Computed values

According to r2SCAN+rVV10, SnTe2 (R-3m, no. 166) has a unit cell volume (hexagonal axes) of 568.4 Å³, a number of formula units Z of 6 and a volume per atom of 31.58 Å³. According to DFT-PBEsol, Mo3S4 (R-3) has a cell volume V (hexagonal axes) of 783.7 Å³ and a number of formula units Z of 6.